At the r2SCAN+rVV10 level, Rb₁₀MoAs₁₄O₂S₂I₂ in P1, No. 1 shows a unit-cell volume (31 atoms) of 1098 Å³ and a volume per atom of 35.42 Å³.
According to DFT-r2SCAN, MnFeGa in P6₃/mmc, No. 194 has a unit-cell volume (Z = 2) of 80.10 Å³ and a volume per atom of 13.35 Å³.
According to rVV10, AgNCO in Cmcm, No. 63 has a unit-cell volume of 244.9 Å³, a number of atoms in the cell of 16 and a volume per atom of 15.30 Å³.
At the DFT-HSE06 level, Mg₂ZnS₃ in Cc, No. 9 shows a unit-cell volume (24 atoms) of 522.5 Å³.
According to r2SCAN+rVV10, Ca₃(CN₂)Te₂ in C2/m, No. 12 has a unit-cell volume of 363.7 Å³ and a number of formula units Z of 2.
According to DFT-r2SCAN, Ni₆As₅Te₃ in P3̄m1, No. 164 has a unit-cell volume of 506.0 Å³ and a number of atoms in the cell of 28.
According to DFT-PBEsol, Ba₂Sn₂S₅O in I4/mmm, No. 139 has a unit-cell volume of 462.7 Å³ and a number of atoms in the cell of 20.
At the r2SCAN+U level, V2O3 in Pbcn shows a unit-cell volume (20 atoms) of 196.8 Å³.
At the r2SCAN+rVV10 level, rubidium tetrafluoroborate (RbBF₄) in I4̄, No. 82 shows a unit-cell volume (12 atoms) of 168.0 Å³.
According to DFT-PBEsol, Sc5InN6 in C2/m has a unit-cell volume of 274.2 Å³, a number of atoms in the cell of 24 and a volume per atom of 11.43 Å³.
At the DFT-PBEsol level, Zn3S2Se in Pmn21 shows a unit-cell volume of 242.5 Å³, a number of formula units Z of 2 and a volume per atom of 20.21 Å³.
According to RPBE, rutile niobium dioxide has a unit-cell volume (6 atoms) of 73.04 Å³.
According to r2SCAN+U, LiCoCrO4 in Imma has a unit-cell volume of 268.8 Å³, a number of formula units Z of 4 and a volume per atom of 9.600 Å³.
At the DFT-r2SCAN level, zinc tin phosphide (ZnSnP₂) in Pna2₁, No. 33 shows a unit-cell volume (Z = 4) of 361.6 Å³.
According to r2SCAN+rVV10, Al₂CS in Pna2₁, No. 33 has a unit-cell volume (16 atoms) of 242.7 Å³.
At the PET-OMat-S (machine-learned potential) level, CaCoNiSn2 in I-4m2 shows a unit-cell volume of 206.6 Å³ and a number of formula units Z of 2.
According to PET-MAD-S 1.6+D3(BJ) (machine-learned potential), LiBiCl₄ in C2/m, No. 12 has a unit-cell volume of 305.9 Å³ and a number of formula units Z of 2.
According to DFT-r2SCAN, VMoNi₄ in Pmmm, No. 47 has a unit-cell volume of 69.48 Å³, a number of atoms in the cell of 6 and a volume per atom of 11.58 Å³.
According to DFT-r2SCAN, SrCdB2O5 in P21/c has a unit-cell volume (Z = 4) of 447.8 Å³.
According to SevenNet-0+D3(BJ) (machine-learned potential), ferroelectric lithium tantalate has a unit-cell volume (hexagonal axes) of 317.6 Å³, a number of formula units Z of 6 and a volume per atom of 10.59 Å³.
At the SOGGA level, ordered CdS₀.₇₅Se₀.₂₅ in Pmm2, No. 25 shows a unit-cell volume of 202.8 Å³ and a number of atoms in the cell of 8.
At the PET-OMAD-S+D3(BJ) (machine-learned potential) level, NaLiNb2O6 in R3 shows a unit-cell volume (hexagonal axes) of 332.5 Å³ and a number of atoms in the cell of 30.
At the PET-MAD-S 1.6+D3(BJ) (machine-learned potential) level, ordered Zn₀.₅Cd₀.₅SnPAs in C2, No. 5 shows a unit-cell volume of 399.5 Å³ and a number of atoms in the cell of 16.
At the r2SCAN+rVV10 level, Ba₂GdO₃I in P4/nmm, No. 129 shows a unit-cell volume of 322.1 Å³ and a number of atoms in the cell of 14.